Simulation summary

r2SCAN predicts that Ag$_{9}$Al$_{2}$Sn (space group No. 123) has a g(E$_{F}$) of 0.30 per eV per atom.